First-principles data

DFT-r2SCAN run on BeEuSm2O5 (space group P2_1/c) finished: distance to the next valence band of its spin = 0.00 eV